Calculations on CaSrTi2O6 [P4mm] with PBE yield a unit cell volume of 121.8 Å³ and a number of atoms in the cell of 10.